First-principles data

monoclinic HfTaGe₄ (space group C2/m, no. 12); HSE06 (remark: without LO-TO splitting); top zone-centre optical mode 199 cm⁻¹
orthorhombic ScPtIn₂ (space group Cmcm, no. 63); r2SCAN; principal component of the electric field gradient at the scandium site 4.27 ×10²¹ V/m²; η_Q(Sc) 0.80; Sc quadrupolar coupling constant C_Q (absolute value) 22.7 MHz; highest NQR transition frequency for Sc 4.54 MHz; principal component of the electric field gradient at the indium site 6.55 ×10²¹ V/m²; η_Q(In) 0.01
rutile germanium(IV) oxide, complex of substitutional Ga on the Ge site and substitutional Al on the Ge site; r2SCAN; acceptor ionization energy (0/-1) -0.03 eV; transition level ε(-1/-2) measured from the VBM 0.30 eV
orthorhombic W₃Ta₈Mo (space group Immm, no. 71); PBEsol+DMFT; largest lasting magnetic moment of any d shell in the paramagnetic regime 0.063 Bohr magnetons; max. d-shell μ_inst 1.718 Bohr magnetons; quasiparticle mass enhancement 1/Z 1.007
spinel CuCr₂Se₄, (100) surface plane, top layer Cr₂Se₄, then Cu; r2SCAN; workfunction 5.6 eV
VIr₃(100) [Pm3̄m] on MgIn₂S₄(100) [Fd3̄m]; r2SCAN+rVV10 (remark: this method failed a lab check: work of separation); work of separation W_sep 2.75 J m-2
orthorhombic Cs₂Al₂As₂O₇ (space group Imm2, no. 44), (010) surface plane, top layer Cs₂O, then AlO, from the bulk band edges; r2SCAN; VBM depth below vacuum 4.0 eV
tetragonal Li₄BaN₂ (space group I4₁/amd, no. 141); r2SCAN; ab-plane hole mass 5.1 mₑ; m_h* along c 2.3 mₑ
Ti2B2C (space group P63/mmc), (10-12) surface; PBEsol; specific surface energy 3.4 J m-2
monoclinic Rb₂CaBe₂S₄ (space group C2/m, no. 12); r2SCAN shifted to the HSE06 gap; static refractive index n(0) 2.01; high-frequency dielectric constant ε_∞ 4.02; 589 nm refractive index 2.06; static electronic birefringence 0.033; birefringence at a wavelength of 589 nm 0.037; Abbe value 25
rhombohedral Gd₃Ag₂Al₇ (space group R3̄m, no. 166); r2SCAN; optical dielectric constant (real part, 633 nm) 2.4; optical dielectric constant (imaginary part, 633 nm) 26
monoclinic ZrSnF₆ (space group P2/c, no. 13), F interstitial; HSE06; transition level ε(+1/-1) measured from the VBM 1.82 eV; transition level ε(+1/-1) measured down from the CBM 3.21 eV
orthorhombic HfRh₆Ga₅ (space group Cmmm, no. 65); r2SCAN; single-crystal elastic constant C44 91.6 GPa; single-crystal elastic constant C55 86.5 GPa; single-crystal elastic constant C66 111 GPa
tetragonal BaAlGaSn₂ (space group I4̄m2, no. 119); PBEsol; lowest Γ-point phonon frequency excluding acoustic modes (imaginary reported as negative) 24.40 cm⁻¹
GaAl3N2As2 (space group P3m1); HSE06; lowest Γ-point phonon frequency excluding acoustic modes (imaginary reported as negative) 57.46 cm⁻¹
tetragonal HfZrNb₂V₄Ge₄ (space group I4mm, no. 107); r2SCAN; ρ_calc 8.248 g/cc; average nearest-neighbor distance ⟨d_NN⟩ 2.615 Å; length of lattice vector a 5.150 Å; cell length c 14.42 Å; average Nb-site bond length (5 nearest neighbors) 2.708 Å